First-principles data

Task: estimate the r2SCAN+rVV10 result for In31MoTe16S32 (space group Cm) (remark: the magnetic order is undecided).
Answer: net magnetic moment 3.00 μB per formula unit

Q: What does r2SCAN give for YRhWO$_{6}$ (space group No. 14)?
A: The net magnetic moment is 0.00 μB per formula unit.

Task: estimate the r2SCAN+rVV10 result for CsRbNi$_{18}$In$_{16}$Sb$_{4}$ (space group No. 160).
Answer: net magnetic moment 0.00 μB per formula unit

Q: What does r2SCAN give for CuZrTe$_{2}$ (space group No. 164)?
A: The net magnetic moment is 0.00 μB per formula unit.

Task: estimate the HSE06 result for Fe$_{5}$Ga (space group No. 12).
Answer: net magnetic moment 13.65 μB per formula unit

Q: What does HSE06 give for MgAl$_{2}$Se$_{4}$ (space group No. 166)?
A: The net magnetic moment is 0.00 μB per formula unit.

Task: estimate the r2SCAN+rVV10 result for Li2Tl2GeTe4 (space group C222).
Answer: net magnetic moment 0.00 μB per formula unit

Task: estimate the r2SCAN result for Hf$_{2}$NbTiO$_{8}$ (space group No. 121) (remark: another spin order may be lower).
Answer: net magnetic moment 1.00 μB per formula unit

Task: estimate the PBE result for CrNiSi (space group Pnma).
Answer: net magnetic moment 0.00 μB per formula unit

Task: estimate the r2SCAN result for MgCoC (space group No. 62).
Answer: net magnetic moment 0.00 μB per formula unit

Task: estimate the HSEsol result for MoBe$_{8}$Sn$_{4}$Si$_{3}$As$_{16}$ (space group No. 82).
Answer: net magnetic moment 2.00 μB per formula unit

Task: estimate the WC result for FeCoAl (space group No. 156).
Answer: net magnetic moment 2.13 μB per formula unit

Task: estimate the optB86b-vdW result for Hf$_{2}$MoMn$_{3}$ (space group No. 166).
Answer: net magnetic moment 2.5 μB per formula unit

Q: What does r2SCAN give for YNiH$_{3}$ (space group No. 221)?
A: The net magnetic moment is 0.00 μB per formula unit.

Task: estimate the r2SCAN+rVV10 result for Na$_{3}$NbS$_{4}$ (space group No. 114).
Answer: net magnetic moment 0.00 μB per formula unit

Task: estimate the r2SCAN+U result for BaMn$_{2}$PuO$_{6}$ (space group No. 123).
Answer: net magnetic moment 12.0 μB per formula unit